{"formula": "Zr2Ni2Li", "sg": "P4/mbm", "xc": "PBEsol", "volume of the unit cell [Å³]": 162.5, "number of atoms in the cell": 10, "volume per atom [Å³]": 16.25}
{"formula": "MgPtSi", "sg": "F-43m", "xc": "r2SCAN", "conventional cell volume (12 atoms) [Å³]": 208.4, "volume per atom [Å³]": 17.37}
{"formula": "B2AsN", "sg": "R3m", "xc": "SevenNet-l3i5 (machine-learned potential)", "unit cell volume (hexagonal axes, Z = 6) [Å³]": 230.3, "volume per atom [Å³]": 9.595}
{"formula": "MgSnP2", "sg": "I-42d", "xc": "HSE06", "cell volume V (16 atoms) [Å³]": 398.9}